r2SCAN+D3(BJ)-ATM run on Ca2CdI6 (space group C2/m) finished: cell volume = 709.4 Å³, number of atoms in the cell = 18
r2SCAN run on Rb2PtC2 (space group P-3m1) finished: unit cell volume = 131.6 Å³, number of formula units Z = 1, volume per atom = 26.33 Å³
r2SCAN+rVV10 run on LaMn2BiO (space group Cmcm) finished: unit-cell volume (Z = 4) = 413.2 Å³, volume per atom = 20.66 Å³
r2SCAN+U+rVV10 run on V3TeBr4Cl3 (space group P1) finished: unit cell volume (Z = 1) = 284.6 Å³